Task: estimate the r2SCAN + SOC result for electron carriers in rhombohedral HoRbSe₂ [R-3m, No. 166].
Answer: maximum PF/τ at 300 K 12 ×10¹⁰ W/(m K² s), maximum PF/τ at 600 K 34 ×10¹⁰ W/(m K² s) and maximum PF/τ at 900 K 61 ×10¹⁰ W/(m K² s)

Task: estimate the HSE06 + SOC result for hole-type charge carriers in tetragonal AgGaSnTe₄ [I-4, No. 82].
Answer: maximum PF/τ at 300 K 5.7 ×10¹⁰ W/(m K² s), maximum PF/τ at 600 K 19 ×10¹⁰ W/(m K² s) and maximum PF/τ at 900 K 34 ×10¹⁰ W/(m K² s)

Q: What does HSE06 + SOC give for hole-type charge carriers in tetragonal Ca₂O₄Ti [I4/mmm, No. 139]?
A: The maximum PF/τ at 300 K is 14 ×10¹⁰ W/(m K² s), the maximum PF/τ at 600 K is 34 ×10¹⁰ W/(m K² s) and the maximum PF/τ at 900 K is 50 ×10¹⁰ W/(m K² s).

Task: estimate the HSE06 + SOC result for electrons in Se [C2221].
Answer: max. power factor/τ (Seebeck magnitude ≥ 100 μV/K, T = 300 K) 17 ×10¹⁰ W/(m K² s)

Task: estimate the r2SCAN + SOC result for hole-type charge carriers in cubic Br₃CsSn [Pm-3m, No. 221] (remark: The undoped crystal's own electrons and holes change the coefficient by 10 μV/K or more up to 10¹⁸ per cm³ at 600 K and up to 10¹⁸ at 900 K, and the second set's often at heavier doping and lower temperature too. Those values hang on the gap, and on giving electrons and holes the same relaxation time. r2SCAN usually makes a gap too narrow. HSE06 gives these bands a gap of 0.34 eV).
Answer: maximum PF/τ at 300 K 0.62 ×10¹⁰ W/(m K² s), maximum PF/τ at 600 K 2.2 ×10¹⁰ W/(m K² s) and maximum PF/τ at 900 K 5.0 ×10¹⁰ W/(m K² s)

Q: What does HSE06 + SOC give for hole-type charge carriers in luzonite-type As₄GaIn₃ [P-43m, No. 215]?
A: The max. power factor/τ (Seebeck magnitude ≥ 100 μV/K, T = 300 K) is 5.7 ×10¹⁰ W/(m K² s) and the max. power factor/τ (Seebeck magnitude ≥ 100 μV/K, T = 600 K) is 24 ×10¹⁰ W/(m K² s).

Task: estimate the HSE06 + SOC result for electron carriers in monoclinic As₂Se₃.
Answer: maximum PF/τ at 300 K 18 ×10¹⁰ W/(m K² s), maximum PF/τ at 600 K 30 ×10¹⁰ W/(m K² s) and maximum PF/τ at 900 K 38 ×10¹⁰ W/(m K² s)

Task: estimate the HSE06 + SOC result for electron carriers in monoclinic As₃Mg₂Sr₂ [C2/m, No. 12].
Answer: maximum PF/τ at 300 K 8.2 ×10¹⁰ W/(m K² s), maximum PF/τ at 600 K 14 ×10¹⁰ W/(m K² s) and maximum PF/τ at 900 K 16 ×10¹⁰ W/(m K² s)

Q: What does r2SCAN + SOC give for hole-type charge carriers in monoclinic Ca₄GeN₄ [P2₁/c, No. 14]?
A: The maximum PF/τ at 300 K is 5.8 ×10¹⁰ W/(m K² s), the maximum PF/τ at 600 K is 7.6 ×10¹⁰ W/(m K² s) and the maximum PF/τ at 900 K is 8.3 ×10¹⁰ W/(m K² s).

Task: estimate the r2SCAN + SOC result for hole-type charge carriers in rhombohedral IrO₆Y₃ [R-3, No. 148] (remark: The holes are so heavy that they may hop rather than move in bands, which the calculation assumes).
Answer: maximum PF/τ at 300 K 0.36 ×10¹⁰ W/(m K² s), maximum PF/τ at 600 K 0.18 ×10¹⁰ W/(m K² s) and maximum PF/τ at 900 K 0.13 ×10¹⁰ W/(m K² s)

Task: estimate the r2SCAN + SOC result for holes in CdBe2Se3 [Fdd2].
Answer: maximum PF/τ at 300 K 6.6 ×10¹⁰ W/(m K² s), maximum PF/τ at 600 K 17 ×10¹⁰ W/(m K² s) and maximum PF/τ at 900 K 26 ×10¹⁰ W/(m K² s)

Q: What does HSE06 + SOC give for electron carriers in rhombohedral Ag₂O₆TeTi [R3, No. 146]?
A: The maximum PF/τ at 300 K is 3.5 ×10¹⁰ W/(m K² s), the maximum PF/τ at 600 K is 11 ×10¹⁰ W/(m K² s) and the maximum PF/τ at 900 K is 20 ×10¹⁰ W/(m K² s).